Within WC, body-centered tetragonal indium metal is found to have a conventional cell volume of 51.26 Å³ and a number of atoms in the cell of 2.
Within rVV10, trigonal Mg3Pt2ZnSi2 (P3m1) is found to have a conventional cell volume of 136.4 Å³, a number of formula units Z of 1 and a volume per atom of 17.05 Å³.
Within r2SCAN, cubic FrCsTeCl6 (F-43m) is found to have a conventional cell volume of 1197 Å³, a number of atoms in the cell of 36 and a volume per atom of 33.24 Å³.
Within r2SCAN, CoPt3 (R-3m) is found to have a conventional cell volume (hexagonal axes) of 173.2 Å³, a number of formula units Z of 3 and a volume per atom of 14.43 Å³.